DFT results

Formula	Space group	System	Method	Remark	Result
monoclinic HgCu2GeSeS3	No. 8	-	r2SCAN meta-GGA	-	energy spacing of the two uppermost valence bands 0.00 eV
AgPdF3	P21/m	-	r2SCAN meta-GGA	-	electric field gradient V_zz at Ag 5.39 ×10²¹ V/m²; (V_xx − V_yy)/V_zz at the Ag site 0.12
cubic BiSnCaBaO6	No. 216	at 3 GPa	TPSS	-	volume 14.9 Å3/atom
trigonal Cu2Mg2Ba3Sb4	No. 164	hole-type charge carriers	r²SCAN + spin-orbit coupling	The undoped crystal's own electrons and holes change the coefficient by 10 μV/K or more up to 10¹⁹ per cm³ at 600 K and up to 10¹⁹ at 900 K, and the second set's often at heavier doping and lower temperature too. Those values hang on the gap, and on giving electrons and holes the same relaxation time. r2SCAN usually makes a gap too narrow. HSE06 gives these bands a gap of 0.56 eV	peak relaxation-time-normalized power factor at 300 K 2.4 ×10¹⁰ W/(m K² s); peak relaxation-time-normalized power factor at 600 K 7.1 ×10¹⁰ W/(m K² s); peak relaxation-time-normalized power factor at 900 K 14 ×10¹⁰ W/(m K² s)
tetragonal PuBiYO2	No. 107	-	r2SCAN meta-GGA	-	Y 4d projected DOS at the Fermi level (states/eV per Y atom) 0.097; Bi 6s projected DOS at the Fermi level (states/eV per Bi atom) 0.017; Bi 6p projected DOS at the Fermi level (states/eV per Bi atom) 0.54; Pu 6d projected DOS at the Fermi level (states/eV per Pu atom) 0.12; Pu 5f projected DOS at the Fermi level (states/eV per Pu atom) 1.72; O 2p projected DOS at the Fermi level (states/eV per O atom) 0.041
orthorhombic ScYN2	No. 59	-	GGA-PBEsol	-	frequency of the lowest Γ-point optical mode (negative values denote imaginary frequencies) 133.5 cm⁻¹
tetragonal Zn3MgSe4	No. 121	zinc-on-selenium antisite, in the growth that favours it most	r²SCAN with HSE06 band edges	-	defect formation enthalpy with the Fermi energy at midgap 2.54 eV
tetragonal Au2AgY	No. 123	-	r2SCAN meta-GGA	-	mass per unit volume 12.04 g cm⁻³; mean nearest-neighbor separation 3.013 angstrom; lattice parameter a 4.524 angstrom; lattice parameter c 3.981 angstrom; average distance from the Ag site to its 12 nearest neighbors 3.075 angstrom
tetragonal NiRh4	No. 87	(101) slab, 9.4 Å film	r²SCAN+rVV10	-	surface energy γ 3.11 J/m²
orthorhombic ZnCu2SiTe2Se2	No. 42	conduction electrons	r²SCAN + spin-orbit coupling	The undoped crystal's own electrons and holes change the coefficient by 10 μV/K or more up to 10¹⁸ per cm³ at 600 K and up to 10¹⁹ at 900 K, and the second set's often at heavier doping and lower temperature too. Those values hang on the gap, and on giving electrons and holes the same relaxation time. r2SCAN usually makes a gap too narrow. HSE06 gives these bands a gap of 0.85 eV	maximum power factor divided by relaxation time at 300 K with a Seebeck coefficient magnitude of at least 100 μV/K 2.4 ×10¹⁰ W/(m K² s); maximum power factor divided by relaxation time at 600 K with a Seebeck coefficient magnitude of at least 100 μV/K 8.9 ×10¹⁰ W/(m K² s); maximum power factor divided by relaxation time at 900 K with a Seebeck coefficient magnitude of at least 100 μV/K 20 ×10¹⁰ W/(m K² s)
tetragonal RhNi3La2As4	No. 115	-	r2SCAN meta-GGA	-	volume 17.5 Å3/atom
CsOH	Pnma	C on O's site	r²SCAN with HSE06 band edges	further charges may be stable	unpaired electron number in the q = +4 state 0.00; unpaired electron number in the q = +2 state 0.00; unpaired electron number in the q = +1 state 1; unpaired electron number in the q = 0 state 2; unpaired electron number in the q = -1 state 1
tetragonal AuRb2F5	No. 123	-	r2SCAN meta-GGA	-	volume 20.5 Å3/atom
Rh2NiGe	Fm-3m	-	r2SCAN meta-GGA	-	volume 13.0 Å3/atom
tetragonal InMg2CuS4	No. 121	-	r2SCAN meta-GGA	-	temperature coefficient of the valence band edge at 300 K (fixed lattice) 0.22 meV/K; shift of the valence band top due to zero-point vibrations in a fixed cell 69 meV; VB edge energy shift ΔE_v at 300 K excluding lattice expansion 112 meV
monoclinic AlCoY4	No. 15	-	r2SCAN meta-GGA	-	Y 4d projected DOS at the Fermi level (states/eV per Y atom) 0.75; Co 3d projected DOS at the Fermi level (states/eV per Co atom) 0.42; Al 3p projected DOS at the Fermi level (states/eV per Al atom) 0.47
orthorhombic Lu2CaO4	No. 63	-	r2SCAN meta-GGA	-	static k value 20.4
orthorhombic CuAgNa2Cl4	No. 31	-	r²SCAN+rVV10	-	E_hull 70 meV/atom; energy of cohesion 3.18 eV atom⁻¹; mass per unit volume 3.49 g cm⁻³
monoclinic NpSrRa2O6	No. 14	-	r2SCAN meta-GGA	-	magnitude of the Np spin magnetic moment with spin-orbit coupling 0.95 μ_B
tetragonal GaNi7Sb2	No. 139	-	r2SCAN meta-GGA	-	width of the hyperbolic region 0.00 eV; interband ε_2 averaged over 800–2500 nm 58
C9H10AgNO2	P21	-	r²SCAN+rVV10	-	mean Bader charge on silver atoms 0.55 e; mean Bader charge on carbon atoms 0.19 e; mean Bader charge on oxygen atoms -1.25 e; mean Bader charge on nitrogen atoms -1.11 e; mean Bader charge on hydrogen atoms 0.13 e
orthorhombic CoTaZrSi2	No. 22	-	r2SCAN meta-GGA	-	magnetic moment per atom 0.40 μ_B/atom
trigonal InScTeO6	No. 149	-	HSE06 hybrid DFT	-	calculated E_gap 4.54 eV
monoclinic ZrHg3S2Cl6	No. 14	(100) slab, terminated by SCl over 3 Hg, from the bulk band edges	r²SCAN+rVV10	-	surface electron affinity (EA) 4.17 eV
triclinic Tl2HCl3	No. 2	-	r²SCAN+rVV10 shifted to the HSE06 gap	-	E_onset (direct absorption, α = 1/μm) 4.34 eV; calculated absorption onset relative to the band gap 0.08 eV; E_onset (direct absorption, α = 10/μm) 4.80 eV; α_dir(589 nm) 0.00 per μm; ideal solar conversion efficiency of a 0.5 micron thick PV cell without phonon-assisted absorption 0.0 %
monoclinic PdNi2F8	No. 12	-	r²SCAN+U	-	constant-volume specific heat (Cv, 298 K) 0.598 J g⁻¹ K⁻¹
W(PO4)F	C2/c	-	r²SCAN+U shifted to the HSE06 gap	-	n(589 nm) at 50° from the a axis 1.80; refractive index n_b at 589 nm 1.94; n at 589 nm along the indicatrix axis 23° from the crystallographic c axis 1.95
rhombohedral WRu2Ba4O12	No. 160	-	r2SCAN meta-GGA	-	number of 2p electrons per oxygen atom in filled states 5.0; occupied O 2p band centre relative to the VBM -3.20 eV
orthorhombic Ca3SrGe2	No. 26	hole-type charge carriers	r²SCAN + spin-orbit coupling	The undoped crystal's own electrons and holes change the coefficient by 10 μV/K or more up to 10¹⁸ per cm³ at 600 K and up to 10¹⁹ at 900 K, and the second set's often at heavier doping and lower temperature too. Those values, of which some even have their sign reversed, hang on the gap, and on giving electrons and holes the same relaxation time. r2SCAN usually makes a gap too narrow. HSE06 gives these bands a gap of 0.81 eV	Seebeck coefficient α for a doping density of 1e+18/cm³ at 600 K 596 μV K⁻¹; Seebeck coefficient α for a doping density of 1e+19/cm³ at 600 K 417 μV K⁻¹; Seebeck coefficient α for a doping density of 1e+20/cm³ at 600 K 230 μV K⁻¹; Seebeck coefficient α for a doping density of 1e+21/cm³ at 600 K 91 μV K⁻¹
orthorhombic FeZrB4	No. 55	-	r2SCAN meta-GGA	-	plasma frequency ω_p 2.00 eV; Fermi-surface rms average of v_F 2.33 ×10⁵ m/s; product of electrical resistivity ρ and carrier mean free path λ 30.7 ×10⁻¹⁶ Ω m²; smallest principal plasma frequency 1.72 eV; Drude plasma energy (maximum over directions) 2.21 eV; product of resistivity and electron mean free path along the most favourable axis 25.3 ×10⁻¹⁶ Ω m²
orthorhombic CrWO4	No. 71	-	optB88-vdW	-	magnetic moment per atom 0.00 μ_B/atom
Sr4Ca3Zn2	C2/m	-	r2SCAN meta-GGA	-	m(Zn) 0.15 μ_B